r2SCAN+rVV10 gives Tl₂MnSiS₄ (C2/c, No. 15) a mean Bader charge (Tl) of 0.64 e, a mean Bader charge (Mn) of 1.19 e, a mean Bader charge (Si) of 2.68 e and a mean Bader charge (S) of -1.29 e.
r2SCAN+D3(BJ) predicts that an atomically thin sheet of ZrSeTe (C2/m, No. 12) (number of layers: 2) has a cleavage energy of 0.36 J/m2.
r2SCAN predicts that Sc₄MgAl₃ (P4/mmm, No. 123) (remark: metallic, and in good metals electrons carry most of the heat) has a bulk over shear modulus of 1.58, a longitudinal sound speed of 6.80 km/s, a transverse sound speed of 3.99 km/s, a mean sound speed of 4.42 km/s, a Debye temperature of 485 K and a minimum lattice thermal conductivity of 1.1 W/(m K).
r2SCAN predicts that CaBeCl₄ (I4₁/amd, No. 141) has a mean electron mass of 3.00 m_e.
r2SCAN predicts that YMg3Ru (P21/m) has a field gradient Vzz (Y) of 7.93 ×10²¹ V/m², a field gradient's asymmetry (Y) of 0.52, a field gradient Vzz (Ru) of 11.5 ×10²¹ V/m², a field gradient's asymmetry (Ru) of 0.30, a quadrupole coupling size (Ru) of 128 MHz and a highest NQR line (Ru) of 37.6 MHz.
r2SCAN gives Sc₅As₄S (I4/m, No. 87) an electrons per atom (filled shells, S 3p) of 4.8 and a band centre from the Fermi level (filled shells, S 3p) of -4.95 eV.
evGW@r2SCAN predicts that coesite (SiO₂) (C2/c, No. 15) (biaxially strained by +1.6% in the (010) plane) has a calculated band gap of 9.52 eV. Experimentally, unstrained SiO2 (phase not stated) has a band gap of 9.0 eV (300 K).
r2SCAN gives a neutral platinum vacancy in MnPt₄Ni₅ (P4/m, No. 83) (30-atom host supercell) a density of states within about 0.4 eV of the Fermi level of 0.895 states/eV per atom, a spin polarisation near the Fermi level of -48.06 %, a net spin moment of the cell of 27.01 μB and a largest spin moment on one atom of 3.824 μB.
r2SCAN gives Y₅Zn (P4/mmm, No. 123) a resistivity from phonons at 300 K (in the basal plane) of 84.91 μΩ cm, a resistivity from phonons at 300 K (along c) of 160.8 μΩ cm, an electron-phonon coupling constant λ of 0.622 and an electrons' mean free path at 300 K of 1.994 nm.
r2SCAN gives Ca₂AgN (R3m, No. 160) a colour CIELAB (L*) of 70, a colour CIELAB (a*) of 3, a colour CIELAB (b*) of 3 and a colour CIELAB (C*) of 4.
r2SCAN predicts that MnRu5Ga4 (P4/mmm) has a net moment of 0.18 μB/atom.
r2SCAN gives Y₂ScMg₈ (C2/m, No. 12) a field gradient Vzz (Y) of 2.48 ×10²¹ V/m², a field gradient's asymmetry (Y) of 0.16, a field gradient Vzz (Sc) of 0.85 ×10²¹ V/m², a field gradient's asymmetry (Sc) of 0.72, a quadrupole coupling size (Sc) of 4.51 MHz and a highest NQR line (Sc) of 0.913 MHz.
r2SCAN+rVV10 gives NaAgPb₂Br₆ (R3, No. 146) a hole mass (in the ab plane) of 11 m_e and a hole mass (along c) of 7.0 m_e.
LDA predicts that Ti₄AuCu (P4/mmm, No. 123) has a density of states within about 0.2 eV of the Fermi level of 0.633 states/eV per atom.
r2SCAN gives NiSn (P6₃/mmc, No. 194) an absorption of a small sphere in water (400 to 700 nm) of 15 μm²/μm³ and an absorption of a small sphere in water (700 to 1350 nm) of 6.0 μm²/μm³.
r2SCAN gives V2WRu (P4/mmm) a states at Fermi level with spin-orbit coupling of 0.47 per eV per atom and a cohesive energy with spin-orbit coupling of 5.99 eV/atom.